DFT results

molybdenum silicide Mo<sub>2</sub>Si in No. 164
functional: vdW-DF2
cell volume V (3 atoms): 47.41 Å³
volume per atom: 15.80 Å³

orthorhombic perovskite SmRhO<sub>3</sub>
functional: PBEsol
unit cell volume: 232.8 Å³
number of atoms in the cell: 20

RhCo2Ni in P3m1
functional: PBE
volume of the unit cell (4 atoms): 47.68 Å³

manganese tin telluride MnSn<sub>2</sub>Te<sub>3</sub> in No. 62
functional: r²SCAN+rVV10
unit cell volume (Z = 4): 768.2 Å³

barium titanium rhenium oxide Ba<sub>3</sub>TiRe<sub>2</sub>O<sub>9</sub> in No. 38
functional: r²SCAN+U
volume of the unit cell: 391.5 Å³
number of atoms in the cell: 30
volume per atom: 13.05 Å³

chalcopyrite CuGaS2 in I-42d
functional: HSEsol
cell volume V (16 atoms): 293.0 Å³

ordered In<sub>0.5</sub>Ga<sub>0.5</sub>BP<sub>2</sub> in No. 1
functional: PBEsol
cell volume V (8 atoms): 130.7 Å³

MgCoO2 in P3m1
functional: PBEsol
unit cell volume: 138.1 Å³
number of formula units Z: 3

Nb<sub>5</sub>Mn<sub>4</sub>Pd intermetallic in No. 5
functional: r2SCAN
unit cell volume: 636.4 Å³
number of formula units Z: 4
volume per atom: 15.91 Å³

Ti<sub>6</sub>Pd<sub>5</sub>Cu intermetallic in No. 71
functional: r2SCAN
unit cell volume: 365.5 Å³
number of atoms in the cell: 24
volume per atom: 15.23 Å³

delafossite CuAlO2 in R-3m
functional: r2SCAN
cell volume (hexagonal axes): 118.8 Å³
number of atoms in the cell: 12

Cr<sub>3</sub>CoTe<sub>4</sub>Br<sub>4</sub> in No. 1
functional: rVV10
volume of the unit cell (12 atoms): 313.2 Å³